According to PET-OMAD-S (machine-learned potential), Cd1 Ga4 P4 S1 (R3m) (remark: without LO-TO splitting) has a highest zone-center phonon frequency of 368 cm-1.
At the r2SCAN and r2SCAN+rVV10 level, ottemannite Sn₂S₃ shows an electronic permittivity of 8.62, an ionic permittivity of 10.4, a refractive index of 2.94, a birefringence of 0.070, a reflectance below the gap of 0.242 and an electronic polarisability of 20.3 Å³ per formula unit.